DFT results

Calculations on tetragonal CaPtLi2 (space group P4/mmm, tetragonal) with MACE-MPA-0 (machine-learned potential) yield a unit-cell volume of 78.51 Å³ and a number of atoms in the cell of 4.